Simulation summary

compound & theory & unrelaxed work of adhesion [J m⁻²] & vertical distance between the monolayer and the surface [Å] & work function Φ of the contact [eV] & vacuum level shift on adding the 2D layer [eV] \\
\hline
Ru (10-10)–1L MoSSe (Se side down) interface & r²SCAN+rVV10 & 1.460 & 2.29 & 4.846 & 0.404 \\
monolayer SnS on NbSe2 & r²SCAN+rVV10 & 0.418 & 3.02 & 5.76 & -0.815 \\